Simulation summary

We ran r2SCAN with HSE06 band edges on Pm on Sr's site in Sr3Mg2Cu2As4 (space group P-3m1) (site 1a at 0 0 0) and found that its number of unpaired non-4f electrons (q = +1) is 0.00, its number of unpaired non-4f electrons (q = 0) is 1 and its number of unpaired non-4f electrons (q = -1) is 2.